DFT results

With fully quasi-harmonic phonons in HSE06 (with r²SCAN's k-mesh correction), we obtain for Hf15CaO31 [P1] a full-QHA orientation-averaged linear expansion coefficient αL at 300 K with the HSE06 hybrid functional of 5.8 ppm/K.